[r2SCAN] Zr₂AgSn [P4/mmm]: plasma frequency ωp = 4.27 eV, Fermi-surface rms average of vF = 4.22 ×10⁵ m/s, product of resistivity and mean free path = 12.1 ×10⁻¹⁶ Ω m², smallest intraband plasma frequency = 3.85 eV, maximum plasma energy ħω_p = 4.46 eV, ρλ along the most favorable axis = 11.4 ×10⁻¹⁶ Ω m²
[HSE06] RbCsI2Se6 [Pm]: calculated VBM–CBM gap = 0.8 eV
[r2SCAN] chalcopyrite CuInSe2 [I-42d]: 298 K rms displacement ⟨u_c²⟩^(1/2) of copper atoms = 0.133 Å, rms displacement of Cu perpendicular to c at 298 K = 0.139 Å, 298 K rms displacement ⟨u_c²⟩^(1/2) of indium atoms = 0.110 Å, rms displacement of In perpendicular to c at 298 K = 0.111 Å, 298 K rms displacement ⟨u_c²⟩^(1/2) of selenium atoms = 0.106 Å, rms displacement of Se perpendicular to c at 298 K = 0.105 Å
[PET-OMat-S (machine-learned potential)] Ta₆NiPt₃ [Amm2], -1.5% biaxial strain in the (100) plane: frequency of the lowest Γ-point optical mode (negative values denote imaginary frequencies) = 44.86 cm^-1
[r2SCAN] Ba₃YSb₂O₉ [P-3m1]: R(450 nm) = 11 %, R(550 nm) = 10 %, R(633 nm) = 12 %, R(650 nm) = 12 %
[PET-OMAD-S (machine-learned potential)] Y₂Cu₄SnGe₃ [C222], point defect Li_Cu (site 3 of 3), 1 in 12: substitution energy E_sub = 0.0 eV
[r2SCAN] BaYCu₂O₅ [P4/mmm]: V/N = 12 Å³/atom
[r2SCAN] Ca₂Au₃InGe₄ [P-4m2]: imaginary dielectric function ε2 (interband only) at 0.5 eV = 64, imaginary dielectric function ε2 (interband only) at 0.75 eV = 30, imaginary dielectric function ε2 (interband only) at 1 eV = 23, imaginary dielectric function ε2 (interband only) at 1.25 eV = 19, imaginary dielectric function ε2 (interband only) at 1.5 eV = 15, imaginary dielectric function ε2 (interband only) at 2 eV = 20
[r2SCAN with HSE06 band edges] Au₃SbS₃ [R3c], point defect As_S: E_ZPL (electron capture, initial charge 0) = 1.05 eV, Franck–Condon relaxation energy on electron trapping by the 0 charge state = 0.24 eV, avg. phonon energy (e⁻ capture at q = 0) = 14 meV, HR factor S, lower limit (e⁻ capture, charge state 0) = 16.5, classical barrier height Eb for radiationless electron capture at defect charge 0 = 0.69 eV, free-to-bound emission peak (radiative electron capture, initial q = 0) = 0.81 eV
[r2SCAN] AgCrSnSe₄ [Imma]: V/N = 24 Å³/atom
[r2SCAN+rVV10] Ba(110) on BeO(10−10) (wurtzite structure) (remark: this method failed a lab check: a work of adhesion's change between two substrates): work of separation = 0.62 J/m², effective work of adhesion min(W_sep, 2γ_metal) = 0.62 J/m², wetting angle θ = 56 deg
[r2SCAN+U] InWO₂ [C2/m] (remark: metallic, and in good metals electrons carry most of the heat): ratio of bulk modulus to shear modulus = 4.00, longitudinal sound velocity vL = 3.67 km/s, transverse sound velocity = 1.59 km/s, Debye-averaged speed of sound = 1.80 km/s, Debye temperature θD = 218 K, κ_min = 0.63 W/mK
[r2SCAN with HSE06 band edges] Mg4TiN4 [P-1], C on N's site, site 2i at 0.49 0.81 0.89, in the growth that favours it most: formation energy for EF in the middle of the band gap = 2.17 eV
[r2SCAN+U] Sr₃ScCrO₆ [R-3c]: V/N = 13 Å³/atom
[r2SCAN] bismuthinite (bismuth sulfide) [Pnma]: average surface energy γ_avg of the Wulff particle = 0.23 J/m², surface area fraction of the dominant form on the equilibrium crystal shape = 39 %, degree of flatness of the equilibrium particle shape = 1.55, elongation of the Wulff polyhedron = 1.49, Wulff shape sphericity Ψ = 0.83, nanoparticle formation energy (size 5 nm) = -0.373 eV atom⁻¹
[r2SCAN+rVV10] hexagonal Bi₂Ge₂Te₅, point defect V_Te[0], Te-rich: ΔEf = 1.6 eV
[r2SCAN] Zr₃Rh₄As₄ [Pm]: 4p-projected electron count per As site in the occupied bands = 3.6, centre of gravity of the occupied As 4p states with respect to the Fermi energy = -4.32 eV
[AM05] Nb₅V₅Cr₂ [Pmmm], 1 + 1 superlattice: calculated VBM–CBM gap = 0.0 eV
[r2SCAN] Pa₃Al [I4/mmm]: E_f = -0.1 eV atom⁻¹
[r2SCAN] Ho2Ni3Si5 [Ibam]: product of resistivity and electron mean free path along the least favourable axis = 36.3 ×10⁻¹⁶ Ω m²
[r2SCAN+rVV10] P63/m Nb3Te4(10-10) on P-4m2 InGaP2(001) [zincblende (100)]: shortest distance across the interface = 2.58 Å, interfacial dipole = -0.53 eV
[HSE06] Sr₃Ca₅Mn₈O₂₁ [P1]: calculated VBM–CBM gap = 0.0 eV
[r2SCAN+rVV10] Ba₂Zr₇O₁₆ [R-3]: net magnetic moment μ = 0.0 μB per atom
[r2SCAN] LiTaF6 [Fm-3m]: conduction-band density-of-states effective mass = 25 m0, effective conduction band density of states (300 K) = 3.1e+21 cm^-3, CB1–CB2 separation = 0.00 eV, hole mass = 4.3 m0, valence band DOS mass = 19 m0, hole effective density of states (Nv) at 300 K = 2e+21 cm^-3
[r2SCAN] NiPd [Pmma]: 3d-projected electron count per Ni site in the occupied bands = 8.7, centre of gravity of the occupied Ni 3d states with respect to the Fermi energy = -2.12 eV, 4d-projected electron count per Pd site in the occupied bands = 9.3, centre of gravity of the occupied Pd 4d states with respect to the Fermi energy = -3.24 eV
[PET-OMAD-S (machine-learned potential)] Cu₂CaGeTe₄ [I-42m]: E_f = -0.3 eV atom⁻¹
[r2SCAN] Ag₃GeF₇ [Cm] (remark: signs depend on the cell's orientation): piezoelectric stress constant (e11) = -0.45 C/m², piezoelectric stress constant (e12) = 0.08 C/m², piezoelectric stress constant (e13) = 0.28 C/m², piezoelectric stress constant (e15) = -0.14 C/m², piezoelectric stress constant (e24) = 0.83 C/m², piezoelectric stress constant (e26) = -0.36 C/m²
[r2SCAN] Er5Ge3C [P63/mcm]: theoretical density = 9.13 g/cm3
[PBEsol] Ti₂V₄MoWGe₄ [Cm]: V/N = 15 Å³/atom
[r2SCAN] LaScZn2In2 [P3m1]: E_f = -0.5 eV atom⁻¹
[r2SCAN+SOC] Ba3BiAs4 [Immm], +0.75% uniaxial strain along [001]: calculated VBM–CBM gap = 0.0 eV
[r2SCAN] aurostibite (gold diantimonide): theoretical density = 9.58 g/cm3, decomposition energy (negative if stable) = -48 meV atom⁻¹, energy of cohesion = 2.90 eV atom⁻¹, N(EF) = 0.42 per eV per atom; vs measured: density 9.91 g/cm³ (aurostibite, calculated from X-ray cell)